Simulation summary

Mg4Pb2Se5S in C2/m; PBE0+SOC; unit cell volume 547.3 Å³; number of atoms in the cell 24
palladium dioxide (PdO2) in P-3m1; PET-MAD-S 1.6+D3(BJ) (machine-learned potential); unit-cell volume (Z = 1) 33.38 Å³